First-principles data

| compound | symmetry | system | experiment | theory | remark | result |
|---|---|---|---|---|---|---|
| trigonal TlMgO6Br | P-31c, No. 163 | - | - | PBEsol | - | volume 12 Å^3/atom |
| Ti5C4O | Immm | (010) surface, 8.5 Å film | - | LDA | - | work function Φ 4.0 eV |
| rhombohedral Zn4HgSTe4 | R3m, No. 160 | +1% uniaxial strain parallel to [1-100] | - | Stillinger-Weber (force field) | - | lowest ω_opt(Γ) (< 0 if imaginary) 30.28 cm-1 |
| RbHoS2(10-14) with a CuGaTe2(110) overlayer | - | - | - | r²SCAN+rVV10 | - | work of separation (WoS) 0.45 J/m2; minimum distance across the interface d_min 2.25 Å; interface dipole 1.24 eV |
| tetragonal IrTiCrO6 | P42nm, No. 102 | - | - | r²SCAN+U shifted to the HSE06 gap | - | refractive index perpendicular to the c axis at 589 nm 2.42; index of refraction along c at a wavelength of 589 nm 2.72 |
| Mg0.8125Cd0.1875Se/ZnS0.125Se0.3125Te0.5625 on a (001) InP substrate | - | - | - | HSE06 + spin-orbit coupling | - | conduction band discontinuity ΔEc (positive if higher in ZnS0.125Se0.3125Te0.5625) 0.193 eV; valence band discontinuity ΔEv (positive if higher in Mg0.8125Cd0.1875Se) -1.297 eV; calculated Eg(Cd0.1875Mg0.8125Se) 3.011 eV; calculated Eg(ZnS0.125Se0.3125Te0.5625) 1.908 eV |
| alpha-HgS | - | 300 K | - | r²SCAN+rVV10 | - | cubic-to-harmonic force ratio in percent at classical thermal displacements 20; percentage share of four-phonon interactions in the scattering of heat-conducting phonons 21; 100 × κC/(κP + κC) 7 |
| amorphous C34Si34H32 at 2.197 g/cm³ | - | - | - | r²SCAN with HSE06's shift | a learned potential made the glass; this method failed a lab check: refractive index | optical constant n at 633 nm 2.334 |
| rhombohedral SnPbTe2 | R-3m, No. 166 | - | - | r²SCAN+rVV10 | - | average frequency weighted by the Pb partial VDOS 53 cm-1; average frequency weighted by the Sn partial VDOS 71 cm-1; average frequency weighted by the Te partial VDOS 84 cm-1 |
| PbCu2F6 | C2/m | - | - | HSE06 | - | calculated smallest direct gap 4.41 eV; calculated fundamental gap including spin–orbit effects 4.35 eV |
| triclinic GaIn2MnO6 | P1, No. 1 | - | - | r²SCAN+U | - | effective mass of electrons at an angle of 2° to the crystallographic a axis 5.5 m0; electron effective mass at 12° from the c axis 25 m0 |
| rhombohedral ordered Cd0.5Zn0.5S | R3m, No. 160 | - | - | MVS | - | calculated smallest valence-to-conduction band gap at the same k-point 2.399 eV |
| corundum-type Ta2Mg4O9 | P-3c1, No. 165 | - | - | PBE0 | - | calculated smallest direct gap 6.79 eV |
| triclinic Mn2C3O9 | P1, No. 1 | - | - | r²SCAN+U | - | electron DOS effective mass 3.3 m0; effective density of states at the conduction band edge at 300 K 1.5e+20 cm^-3; energy distance to the next-lowest conduction band with the same spin orientation 0.25 eV; mh* 33 m0; density of states effective mass of holes 12 m0; Nv at 300 K 1e+21 cm^-3 |
| IrRhNi2Al4 | R-3m | - | - | PET-OMat-S (machine-learned potential) | - | Hill-averaged shear modulus GH 36.74 GPa; E_Hill 103.2 GPa; elastic tensor component C11 286.0 GPa; elastic tensor component C12 142.3 GPa; elastic tensor component C13 107.4 GPa; elastic tensor component C33 322.4 GPa |
| orthorhombic CoAsS | Pmn21, No. 31 | - | CoAsS (cobaltite, Pca21): band gap 0.5 eV | TPSS | - | calculated energy gap 0.0 eV |
| monoclinic YInSc2N4 | P2/m, No. 10 | - | - | PBEsol | - | lowest ω_opt(Γ) (< 0 if imaginary) 114.3 cm-1 |
| tetragonal Au2CaGe2 | I4/mmm, No. 139 | - | density 9.58 g/cm³ (ThCr2Si2 type, X-ray density, X-ray diffraction) | r2SCAN | - | crystal density 9.41 g/cm³; decomposition energy (negative if stable) 40 meV per atom; cohesive energy (E_coh) 3.79 eV atom⁻¹; D(EF) 0.28 per eV per atom |
| rhombohedral Al4GaAs2Sb3 | R3m, No. 160 | - | - | PBEsol | - | E_f -0.2 eV atom⁻¹ |
| monoclinic Al2Ni4Sr3 | C2/m, No. 12 | - | - | r2SCAN | - | orbital-resolved DOS at EF for Sr 4d (eV⁻¹ per Sr atom) 0.38; orbital-resolved DOS at EF for Ni 3d (eV⁻¹ per Ni atom) 0.48; orbital-resolved DOS at EF for Al 3p (eV⁻¹ per Al atom) 0.63 |
| monoclinic Ni3Y2Si2 | C2/m, No. 12 | - | - | r2SCAN | - | bulk elastic modulus 119 GPa |
| rhombohedral SrLi4P2 | R-3m, No. 166 | mobile electrons | - | r²SCAN + spin-orbit coupling | - | thermoelectric power (TEP) at 300 K with doping of 1e+18 per cubic centimetre -524 uV/K; thermoelectric power (TEP) at 300 K with doping of 1e+19 per cubic centimetre -328 uV/K; thermoelectric power (TEP) at 300 K with doping of 1e+20 per cubic centimetre -147 uV/K; thermoelectric power (TEP) at 300 K with doping of 1e+21 per cubic centimetre -42 uV/K |
| cubic Ag3PSe4 | P-43n, No. 218 | - | - | r²SCAN shifted to the HSE06 gap | - | static refractive index n(0) 2.81; high-frequency dielectric constant 7.88; real refractive index (589 nm) 3.25; E_onset (direct absorption, α = 1/μm) 1.92 eV; calculated E_onset − Eg 0.98 eV; E_onset (direct absorption, α = 10/μm) 2.71 eV |
| orthorhombic BiBa2 | Pnma, No. 62 | - | - | r²SCAN+rVV10 | - | E_f -1.0 eV atom⁻¹ |
| cubic Mn3Si | Pm-3n, No. 223 | - | - | PBEsol | - | bulk elastic modulus 270 GPa |
| tetragonal MgCa3Te4 | P4/mmm, No. 123 | (111) surface, CaTe termination above CaTe and MgTe, from the bulk band edges | - | HSE06 | - | surface electron affinity 2.8 eV |
| MnCrGeO6 | P42nm | - | - | r²SCAN+U | - | ratio of bulk modulus to shear modulus 2.00; longitudinal wave velocity 8.80 km s⁻¹; transverse elastic wave velocity vt 4.82 km s⁻¹; vm 5.38 km s⁻¹; characteristic Debye temperature Θ 760 K; κ_min 2.3 W/m·K |
| tetragonal MoCo2Si3 | P-4m2, No. 115 | - | - | HISS+SOC | doubtful | calculated energy gap 0.6 eV |
| CuNiGe4 | R-3m | - | - | r2SCAN | without LO-TO splitting | highest optical phonon frequency at Γ 207 cm-1 |
| tetragonal ZrMg14Sc | P4/mmm, No. 123 | - | - | r2SCAN | - | bare conduction-electron plasma energy Ep 3.67 eV; unscreened plasma energy (minimum over polarisation directions) 3.30 eV; lowest plasmon energy ħω_pl 11.45 eV; plasmonic figure of merit −ε′/ε″ at 633 nm 0.90; solar absorptance at zero transmittance 28 %; VLT (10 nm film) 22 % |
| K4CoIr3S8 | R-3m | - | - | HSE06 | - | calculated energy gap 1.9 eV |
| triclinic In2Mg13PbAg4Te20 | P1, No. 1 | - | - | HSE06 | - | calculated energy gap 0.8 eV |